Computed values

A W-on-Ta substitution (WTa) in TiSi3TaC5 [No. 156] (1-in-4 replacement) was studied in r²SCAN, where its a-axis lattice constant equals 3.175 Å, its c equals 13.29 Å, its mean dopant–neighbour distance over the 4 closest atoms equals 2.000 Å and its volume change per atom equals -0.593 %. Ag3RhBr2F6 [No. 12] was studied in r²SCAN, where its formation enthalpy equals -1.2 eV per atom. YCuTe2 [No. 156] was studied in LDA, where its lowest ω_opt(Γ) (< 0 if imaginary) equals 72.62 cm⁻¹. Within r²SCAN, 2H delafossite CuAlO2 ((10-10)-plane biaxial strain: +1.6%, cell clamped out of plane) is found to have a lowest ω_opt(Γ) (< 0 if imaginary) of 84.10 cm⁻¹.